DFT results

barium hafnium zirconium oxide glass (Hf/(Ba+Hf+Zr) = 0.3, Zr/(Ba+Hf+Zr) = 0.3) by r²SCAN+rVV10 (remark: a learned potential made the glass) => vibrational entropy at 300 K 2.93 k_B per atom, zero-point energy 57.8 meV/atom
tantalum aluminum titanium oxide glass (Al/(Ta+Al+Ti) = 0.36, Ti/(Ta+Al+Ti) = 0.26) by r²SCAN+rVV10 (remark: a learned potential made the glass) => vibrational entropy at 300 K 2.08 k_B per atom, zero-point energy 78.8 meV/atom
Te-Si glass (49 at.% Si, balance Te) by r²SCAN+rVV10 (remark: a learned potential made the glass) => vibrational entropy at 300 K 4.31 k_B per atom, zero-point energy 37.8 meV/atom
Si0.589C0.333N0.078:H glass (10 at.% H, density 2.502 g/cm³) by r²SCAN+rVV10 (remark: a learned potential made the glass) => vibrational entropy at 300 K 1.41 k_B per atom, zero-point energy 105 meV/atom
silicon aluminum zirconium oxide glass (Al/(Si+Al+Zr) = 0.25, Zr/(Si+Al+Zr) = 0.23) by r²SCAN+rVV10 (remark: a learned potential made the glass) => vibrational entropy at 300 K 1.85 k_B per atom, zero-point energy 92.7 meV/atom
Fe-P-C glass (10 at.% P and 7 at.% C, balance Fe) by r2SCAN (remark: a learned potential made the glass; some cells are partly ordered) => vibrational entropy at 300 K 3.28 k_B per atom, zero-point energy 42.6 meV/atom
amorphous C62Si38 at 2.324 g/cm³ by r²SCAN+rVV10 (remark: a learned potential made the glass) => vibrational entropy at 300 K 1.29 k_B per atom, zero-point energy 110 meV/atom
B-Mo-W-Si glass (31 at.% Mo, 19 at.% W and 10 at.% Si, balance B) by r2SCAN (remark: a learned potential made the glass) => vibrational entropy at 300 K 2.61 k_B per atom, zero-point energy 63.0 meV/atom
Fe3NiB glass by r2SCAN (remark: a learned potential made the glass) => vibrational entropy at 300 K 3.07 k_B per atom, zero-point energy 48.3 meV/atom
B0.59C0.289N0.12:H glass (17 at.% H, density 2.634 g/cm³) by r²SCAN+rVV10 (remark: a learned potential made the glass; the glass is under strong stress) => vibrational entropy at 300 K 0.639 k_B per atom, zero-point energy 170 meV/atom
Ni-Y glass (23 at.% Y, balance Ni) by r2SCAN (remark: a learned potential made the glass) => vibrational entropy at 300 K 4.11 k_B per atom, zero-point energy 30.8 meV/atom
Te-Sb glass (41 at.% Sb, balance Te) by r²SCAN+rVV10 (remark: a learned potential made the glass) => vibrational entropy at 300 K 6.12 k_B per atom, zero-point energy 16.6 meV/atom
Fe-Zr-Si-Cu glass (15 at.% Zr, 12 at.% Si and 6 at.% Cu, balance Fe) by r2SCAN (remark: a learned potential made the glass; some cells are partly ordered) => vibrational entropy at 300 K 3.63 k_B per atom, zero-point energy 36.8 meV/atom
silicon calcium boron oxide glass (Ca/(Si+Ca+B) = 0.29, B/(Si+Ca+B) = 0.21) by r²SCAN+rVV10 (remark: a learned potential made the glass) => vibrational entropy at 300 K 1.90 k_B per atom, zero-point energy 98.7 meV/atom
zinc tin gallium indium oxide glass (Sn/(Zn+Sn+Ga+In) = 0.3, Ga/(Zn+Sn+Ga+In) = 0.29, In/(Zn+Sn+Ga+In) = 0.05) by r²SCAN+rVV10 (remark: a learned potential made the glass) => vibrational entropy at 300 K 2.50 k_B per atom, zero-point energy 65.6 meV/atom
amorphous Ge24As10Sb8Te58 by r²SCAN+rVV10 (remark: a learned potential made the glass) => vibrational entropy at 300 K 5.63 k_B per atom, zero-point energy 20.5 meV/atom